Simulation summary

## C2 Si5 Sn1 (space group Amm2, no. 38)
DFT-PBEsol results
formation energy from the elements: 0.35 eV per atom

## cubic SrCl2
RPBE results
formation energy from the elements: -2.45 eV per atom
lab value: formation enthalpy -829 kJ/mol, or -2.86 eV/atom (298 K)

## Mg2CdSc6Ga3 (space group Cmmm)
DFT-r2SCAN results
formation energy from the elements: -0.43 eV per atom

## Fe2 La3 Ru4 (space group P-1, no. 2)
DFT-r2SCAN results
formation energy from the elements: -0.09 eV per atom

## CuMg2IrO6 (space group P1)
DFT-r2SCAN results
formation energy from the elements: -1.61 eV per atom

## Ce2 Rb2 S6 Ti1 (space group C2/m, no. 12)
r2SCAN+rVV10 results
formation energy from the elements: -1.90 eV per atom

## Cl8 In2 Pb1 U1 (space group P2/m, no. 10)
r2SCAN+rVV10 results
formation energy from the elements: -1.56 eV per atom

## Be1 Cr2 O4 (space group Pnma, no. 62)
r2SCAN+U results
formation energy from the elements: -2.58 eV per atom